DFT results

Mn3PdPt2 [P3m1, no. 156] by SevenNet-l3i5 (machine-learned potential) (remark: not the ground state) => atomic volume 14.7 A^3/atom
bilayer LiAuI4 by r2SCAN+rVV10 => work of adhesion 0.256 J m-2, interfacial shear stiffness 17.0 GPa/nm, gap between the layers' outermost nuclei 2.86 Å